First-principles data

## orthorhombic HfPt₂Al₃ [Pmc2₁]
DFT (r2SCAN) results
states at the Fermi level per eV per atom of its element (Hf 5d): 0.72
states at the Fermi level per eV per atom of its element (Pt 5d): 0.19
states at the Fermi level per eV per atom of its element (Al 3p): 0.30

## hexagonal La₂Fe₂I [P6₃/mmc]
r2SCAN+rVV10 results
states at the Fermi level per eV per atom of its element (La 5d): 0.35
states at the Fermi level per eV per atom of its element (La 4f): 0.030
states at the Fermi level per eV per atom of its element (Fe 3d): 0.38
states at the Fermi level per eV per atom of its element (I 5p): 0.013

## tetragonal TiRu₃Al₂ [P4/mmm]
DFT (r2SCAN) results
states at the Fermi level per eV per atom of its element (Ti 3d): 0.29
states at the Fermi level per eV per atom of its element (Ru 4d): 0.99
states at the Fermi level per eV per atom of its element (Al 3p): 0.23

## tetragonal Zr₃TiRh₂ [P4mm]
DFT (r2SCAN) results
states at the Fermi level per eV per atom of its element (Zr 4d): 0.55
states at the Fermi level per eV per atom of its element (Ti 3d): 0.74
states at the Fermi level per eV per atom of its element (Rh 4d): 0.55

## monoclinic Fe₃ZnSb₈ [P2/m]
DFT (r2SCAN) results
states at the Fermi level per eV per atom of its element (Fe 3d): 0.60
states at the Fermi level per eV per atom of its element (Zn 3d): 0.019
states at the Fermi level per eV per atom of its element (Sb 5s): 0.021
states at the Fermi level per eV per atom of its element (Sb 5p): 0.22

## Pd4GeP [Pnma]
DFT (r2SCAN) results
states at the Fermi level per eV per atom of its element (Pd 4d): 0.20
states at the Fermi level per eV per atom of its element (Ge 4s): 0.097
states at the Fermi level per eV per atom of its element (Ge 4p): 0.25
states at the Fermi level per eV per atom of its element (P 3p): 0.36

## monoclinic Pd₄Pt₂Au₃ [C2/m]
DFT (r2SCAN) results
states at the Fermi level per eV per atom of its element (Pd 4d): 1.12
states at the Fermi level per eV per atom of its element (Pt 5d): 1.48
states at the Fermi level per eV per atom of its element (Au 5d): 0.28

## orthorhombic AgAu₅Zn₂ [Pbam]
DFT (r2SCAN) results
states at the Fermi level per eV per atom of its element (Ag 4d): 0.056
states at the Fermi level per eV per atom of its element (Au 5d): 0.089
states at the Fermi level per eV per atom of its element (Zn 3d): 0.003